When La2Rh4FeP3 [P-4m2] is calculated with HSE03, the unit cell volume is 168.1 Å³, the number of atoms in the cell is 10 and the volume per atom is 16.81 Å³.

We ran DFT (LDA) on ScKS2 [R-3m] and found that its unit-cell volume (hexagonal axes, 12 atoms) is 258.0 Å³.

We ran N12 on MgPb3Se3Te [Pmm2] and found that its cell volume (8 atoms) is 225.9 Å³.

We ran DFT (r2SCAN) on GaB2P3O12 [I-4] and found that its cell volume V (Z = 2) is 418.7 Å³ and its volume per atom is 11.63 Å³.